Compound, Space group, Theory, Result
C7H5KO5S, P-1, r2SCAN+rVV10, 11 component of the elastic stiffness tensor in Voigt notation 32.6 GPa; 12 component of the elastic stiffness tensor in Voigt notation 10.9 GPa; 13 component of the elastic stiffness tensor in Voigt notation 18.6 GPa; 22 component of the elastic stiffness tensor in Voigt notation 40.7 GPa; 23 component of the elastic stiffness tensor in Voigt notation 23.7 GPa; 33 component of the elastic stiffness tensor in Voigt notation 75.3 GPa
6R-CaGe2, -, r²SCAN, 11 component of the elastic stiffness tensor in Voigt notation 116 GPa; 12 component of the elastic stiffness tensor in Voigt notation 34.6 GPa; 13 component of the elastic stiffness tensor in Voigt notation 31.0 GPa; 33 component of the elastic stiffness tensor in Voigt notation 90.8 GPa; 44 component of the elastic stiffness tensor in Voigt notation 43.3 GPa; 14 component of the elastic stiffness tensor in Voigt notation 10.3 GPa
NiSrS2, P4/nmm, r²SCAN, 11 component of the elastic stiffness tensor in Voigt notation 98.9 GPa; 12 component of the elastic stiffness tensor in Voigt notation 59.3 GPa; 13 component of the elastic stiffness tensor in Voigt notation 22.4 GPa; 33 component of the elastic stiffness tensor in Voigt notation 119 GPa; 44 component of the elastic stiffness tensor in Voigt notation 16.3 GPa; 66 component of the elastic stiffness tensor in Voigt notation 49.8 GPa
CdCaCs2P2, P-4m2, r2SCAN+rVV10, 11 component of the elastic stiffness tensor in Voigt notation 57.8 GPa; 12 component of the elastic stiffness tensor in Voigt notation 16.6 GPa; 13 component of the elastic stiffness tensor in Voigt notation 17.4 GPa; 33 component of the elastic stiffness tensor in Voigt notation 38.1 GPa; 44 component of the elastic stiffness tensor in Voigt notation 12.6 GPa; 66 component of the elastic stiffness tensor in Voigt notation 29.3 GPa